DFT results

## MnHCO3 in P21/c, monoclinic
r2SCAN+U+rVV10 shifted to the HSE06 gap results
lowest photon energy with direct absorption coefficient α_dir ≥ 1 μm⁻¹: 3.28 eV
calculated absorption onset relative to the band gap: 0.12 eV
lowest photon energy with direct absorption coefficient α_dir ≥ 10 μm⁻¹: 5.88 eV
absorption coefficient at 589 nm from direct transitions: 0.00 per μm
ideal solar cell efficiency η (thickness L = 0.5 μm, direct absorption): 1.8 %

## Ca3Ga2Ge4O14 in C2
r2SCAN shifted to the HSE06 gap results
lowest photon energy with direct absorption coefficient α_dir ≥ 1 μm⁻¹: 5.34 eV
calculated absorption onset relative to the band gap: 0.26 eV
lowest photon energy with direct absorption coefficient α_dir ≥ 10 μm⁻¹: 6.08 eV
absorption coefficient at 589 nm from direct transitions: 0.00 per μm
ideal solar cell efficiency η (thickness L = 0.5 μm, direct absorption): 0.0 %

## SrCa2TeO6 in P21/c
r2SCAN shifted to the HSE06 gap results
lowest photon energy with direct absorption coefficient α_dir ≥ 1 μm⁻¹: 5.78 eV
calculated absorption onset relative to the band gap: 0.65 eV
lowest photon energy with direct absorption coefficient α_dir ≥ 10 μm⁻¹: 6.09 eV
absorption coefficient at 589 nm from direct transitions: 0.00 per μm
ideal solar cell efficiency η (thickness L = 0.5 μm, direct absorption): 0.0 %

## Ba4I6O in P63mc, hexagonal
r2SCAN shifted to the HSE06 gap with spin–orbit coupling results
lowest photon energy with direct absorption coefficient α_dir ≥ 1 μm⁻¹: 4.84 eV
calculated absorption onset relative to the band gap: 0.16 eV
lowest photon energy with direct absorption coefficient α_dir ≥ 10 μm⁻¹: 5.25 eV
absorption coefficient at 589 nm from direct transitions: 0.00 per μm
ideal solar cell efficiency η (thickness L = 0.5 μm, direct absorption): 0.0 %

## CoLi3MnNiO6 in C2, monoclinic
r2SCAN+U shifted to the HSE06 gap results
lowest photon energy with direct absorption coefficient α_dir ≥ 1 μm⁻¹: 3.42 eV
calculated absorption onset relative to the band gap: 0.10 eV
lowest photon energy with direct absorption coefficient α_dir ≥ 10 μm⁻¹: 3.59 eV
absorption coefficient at 589 nm from direct transitions: 0.00 per μm
ideal solar cell efficiency η (thickness L = 0.5 μm, direct absorption): 1.5 %

## K3NpS8Sc3 in R-3m, rhombohedral
r2SCAN+rVV10 shifted to the HSE06 gap results
lowest photon energy with direct absorption coefficient α_dir ≥ 1 μm⁻¹: 3.43 eV
calculated absorption onset relative to the band gap: 0.59 eV
lowest photon energy with direct absorption coefficient α_dir ≥ 10 μm⁻¹: 4.18 eV
absorption coefficient at 589 nm from direct transitions: 0.00 per μm
ideal solar cell efficiency η (thickness L = 0.5 μm, direct absorption): 1.6 %

## BiO3Sm in C2/m, monoclinic
r2SCAN shifted to the HSE06 gap results
remark: 4f levels left out
lowest photon energy with direct absorption coefficient α_dir ≥ 1 μm⁻¹: 3.60 eV
calculated absorption onset relative to the band gap: 0.19 eV
lowest photon energy with direct absorption coefficient α_dir ≥ 10 μm⁻¹: 4.49 eV
absorption coefficient at 589 nm from direct transitions: 0.00 per μm

## parageorgbokiite (Cl2Cu5O8Se2)
r2SCAN shifted to the HSE06 gap results
lowest photon energy with direct absorption coefficient α_dir ≥ 1 μm⁻¹: 3.31 eV
calculated absorption onset relative to the band gap: 0.02 eV
lowest photon energy with direct absorption coefficient α_dir ≥ 10 μm⁻¹: 3.35 eV
absorption coefficient at 589 nm from direct transitions: 0.00 per μm
ideal solar cell efficiency η (thickness L = 0.5 μm, direct absorption): 2.2 %

## C5H11KO8S in P21, monoclinic
r2SCAN+rVV10 shifted to the HSE06 gap results
lowest photon energy with direct absorption coefficient α_dir ≥ 1 μm⁻¹: 7.63 eV
calculated absorption onset relative to the band gap: 0.48 eV
lowest photon energy with direct absorption coefficient α_dir ≥ 10 μm⁻¹: 8.51 eV
absorption coefficient at 589 nm from direct transitions: 0.00 per μm
ideal solar cell efficiency η (thickness L = 0.5 μm, direct absorption): 0.0 %

## Sr2Ni(SeO3)3 in P-1
r2SCAN+U shifted to the HSE06 gap results
lowest photon energy with direct absorption coefficient α_dir ≥ 1 μm⁻¹: 4.99 eV
calculated absorption onset relative to the band gap: 0.33 eV
lowest photon energy with direct absorption coefficient α_dir ≥ 10 μm⁻¹: 5.79 eV
absorption coefficient at 589 nm from direct transitions: 0.00 per μm
ideal solar cell efficiency η (thickness L = 0.5 μm, direct absorption): 0.0 %

## ordered KI0.375Br0.125Cl0.5 in R-3m, rhombohedral
r2SCAN+rVV10 shifted to the HSE06 gap results
lowest photon energy with direct absorption coefficient α_dir ≥ 1 μm⁻¹: 5.11 eV
calculated absorption onset relative to the band gap: 0.08 eV
lowest photon energy with direct absorption coefficient α_dir ≥ 10 μm⁻¹: 6.41 eV
absorption coefficient at 589 nm from direct transitions: 0.00 per μm
ideal solar cell efficiency η (thickness L = 0.5 μm, direct absorption): 0.0 %

## CoPO3F·3H2O in P-1, triclinic
r2SCAN+U+rVV10 shifted to the HSE06 gap results
lowest photon energy with direct absorption coefficient α_dir ≥ 1 μm⁻¹: 5.77 eV
calculated absorption onset relative to the band gap: 1.11 eV
lowest photon energy with direct absorption coefficient α_dir ≥ 10 μm⁻¹: 7.16 eV
absorption coefficient at 589 nm from direct transitions: 0.00 per μm
ideal solar cell efficiency η (thickness L = 0.5 μm, direct absorption): 0.0 %